{"formula": "Mn4Fe2PbSi", "sg": "P-4m2", "xc": "PBEsol", "remark": "doubtful", "cell volume (Z = 1) [Å³]": 97.14}
{"formula": "PdAgZn", "sg": "I4mm", "xc": "r2SCAN+rVV10", "cell volume (6 atoms) [Å³]": 89.40, "volume per atom [Å³]": 14.90}
{"formula": "La5Au4Ga", "sg": "P4/mmm", "xc": "r2SCAN", "cell volume [Å³]": 268.6, "number of atoms in the cell": 10}
{"formula": "FeNiSe", "sg": "P-3m1", "xc": "rev-vdW-DF2", "cell volume [Å³]": 93.13, "number of formula units Z": 2}
{"formula": "Al3GaTe3Se", "sg": "Immm", "xc": "PBEsol", "cell volume [Å³]": 372.2, "number of atoms in the cell": 16}
{"formula": "Y2GeI2", "sg": "R-3m", "xc": "r2SCAN+rVV10", "cell volume (hexagonal axes) [Å³]": 486.6, "number of formula units Z": 3, "volume per atom [Å³]": 32.44}
{"formula": "Mg2Sn3S3Se2", "sg": "R-3m", "xc": "PBEsol", "cell volume (hexagonal axes) [Å³]": 676.2, "number of formula units Z": 3}
{"formula": "Ca3SeS2", "sg": "I4/mmm", "xc": "HSEsol", "cell volume (12 atoms) [Å³]": 281.9}
{"formula": "L12 Mn3Ge", "sg": "Pm-3m", "xc": "r2SCAN", "cell volume (4 atoms) [Å³]": 55.28}
{"formula": "PbHgS2", "sg": "P3m1", "xc": "PBEsol", "cell volume [Å³]": 104.1, "number of formula units Z": 1}
{"formula": "CaPbTe2", "sg": "P4/mmm", "xc": "r2SCAN+rVV10", "cell volume [Å³]": 133.3, "number of atoms in the cell": 4}
{"formula": "CdI2-type TiCl2", "xc": "revPBE", "cell volume (Z = 1) [Å³]": 89.64}